In3GaP4 (space group I-43m)
functional: DFT-LDA
volume of the conventional unit cell: 305.7 Å³
number of atoms in the cell: 16

Bi₄SeS₃Cl₄ (space group Pm)
functional: r2SCAN+D4
cell volume V: 320.3 Å³
number of atoms in the cell: 12

ScAl2N3 (space group Imm2)
functional: PET-OMat-S (machine-learned potential)
cell volume: 142.6 Å³
number of formula units Z: 2
volume per atom: 11.89 Å³

Al2Nb2C3 (space group C2/m)
functional: HSE
cell volume V (Z = 2): 162.2 Å³